DFT (r2SCAN) run on Ni₂Pd₈Ag (C2/m, No. 12) finished: formation energy per atom = -0.01 eV/atom
DD-r²SCANH run on AgS₂ (Cc, No. 9), Cl atom occupying a S lattice site (ClS) (site 3 of 4), substitution level 1/32 (remark: doubtful) finished: calculated largest gap near EF = 1.406 eV